Calculated properties

r2SCAN meta-GGA predicts that BaBi6O4(PO4)4 (space group P-1) has a √⟨u²⟩ per Cartesian component for Ba at 0 K of 0.037 Å, a √⟨u²⟩ per Cartesian component for Bi at 0 K of 0.034 Å, a √⟨u²⟩ per Cartesian component for P at 0 K of 0.042 Å and a √⟨u²⟩ per Cartesian component for O at 0 K of 0.062 Å.
r2SCAN meta-GGA gives Tm2Cu2In (space group P4/mbm, No. 127) a √⟨u²⟩ per Cartesian component for Tm at 0 K of 0.035 Å, a √⟨u²⟩ per Cartesian component for Cu at 0 K of 0.047 Å and a √⟨u²⟩ per Cartesian component for In at 0 K of 0.041 Å.